First-principles data

formula & space group & method & remark & result \\
\hline
NiSc$_{7}$Br$_{12}$ & R-3 & r²SCAN+rVV10 & - & magnetic moment 1.0 μB/formula unit \\
HfAuAl & P-6m2 & r²SCAN & - & magnetic moment per formula unit 0.00 μB \\
In$_{16}$As$_{15}$P & I-43m & r²SCAN+rVV10 & - & M$_{tot}$ 0.00 μB per formula unit \\
Ni6Cu3Ga2Si & Immm & r²SCAN & - & total magnetic moment 0.00 μB/formula unit \\
ScV$_{4}$C$_{4}$H & I4/m & r²SCAN & - & total magnetic moment per formula unit 0.00 μB \\
Ba$_{3}$Sn$_{2}$S$_{7}$ & P2$_{1}$/c & r²SCAN+rVV10 & - & magnetic moment 0.00 μB per formula unit \\
Co$_{6}$NiAgCu$_{4}$ & Cm & HSE06 & another spin order may be lower & net moment per formula unit 13.24 μB \\
SrBe$_{4}$O$_{5}$ & C2/c & r²SCANh & - & total magnetic moment 0.00 μB/formula unit \\
Nb$_{2}$Au$_{3}$Cd$_{2}$ & I4/mmm & r²SCAN+rVV10 & - & magnetic moment 0.00 μB/formula unit \\
ThCo$_{2}$GeSi & I4mm & r²SCAN & - & net moment 1.61 μB/formula unit \\
TlCrCl$_{3}$ & Pnma & r²SCAN+U+rVV10 & - & total magnetic moment per formula unit 4.0 μB \\
dimanganese trisulfide (Mn$_{2}$S$_{3}$) & R-3c & LDA (VWN) & - & net magnetic moment per f.u. 0.00 μB \\
KBaCo$_{2}$Br$_{8}$ & P-1 & r²SCAN+U+rVV10 & - & net magnetic moment 0.00 μB per formula unit \\
In2TiBr6 & Fm-3m & HSEsol & - & magnetic moment 0.00 μB/formula unit \\
BaLuNbO$_{5}$ & Amm2 & HSE06 & - & magnetic moment 0.00 μB/formula unit \\
Cu$_{2}$CoSiO$_{5}$ & C2/m & r²SCAN+U & - & total spin moment per formula unit 0.00 μB \\
YAlGeO$_{5}$ & Pbam & r²SCAN & - & net magnetic moment 0.00 μB per formula unit \\
Ti$_{3}$Ta$_{2}$C$_{4}$ & P-3m1 & r²SCAN & - & net magnetic moment 0.00 μB per formula unit \\
RuBe$_{3}$AlB & R3m & r²SCAN+rVV10 & - & total magnetic moment 0.00 μB/formula unit \\
GaCrSe3 & Pnma & r²SCAN & - & net magnetic moment 0.00 μB per formula unit \\
zirconium(II) iodide (ZrI$_{2}$) & Pmn2$_{1}$ & r²SCAN+rVV10 & - & magnetic moment per formula unit 0.00 μB \\
GaPO4 & C2 & PBE & - & magnetic moment 0.00 μB per formula unit \\
LiV$_{2}$O$_{4}$ spinel & - & r²SCAN & - & total spin moment 3.00 μB/formula unit \\
La$_{3}$Ni$_{2}$Zn & P2$_{1}$/c & r²SCAN & - & magnetic moment 0.00 μB/formula unit \\
Nb2MnVPt4 & Cmmm & PBEsol & another spin order may be lower & magnetic moment 2.20 μB per formula unit \\
ThPSe & P4/nmm & r²SCAN & - & magnetic moment 0.00 μB per formula unit \\
Pd$_{3}$Au$_{2}$H & Imm2 & r²SCAN & - & total magnetic moment per formula unit 0.00 μB \\
Gd$_{2}$Zn$_{2}$O$_{5}$ & C222$_{1}$ & r²SCAN & - & magnetic moment 0.00 μB/formula unit \\
KMo$_{2}$F$_{7}$ & C2 & r²SCAN+U & - & total magnetic moment per formula unit 0.00 μB \\
MgCoMnF$_{6}$ & C2/m & r²SCAN+U & - & total spin moment per formula unit 5.00 μB \\
Yb2TeO6 & P321 & r²SCAN & - & total magnetic moment per formula unit 2.00 μB \\
AgHg2 & P63/mmc & r²SCAN+rVV10 & - & magnetic moment 0.00 μB per formula unit \\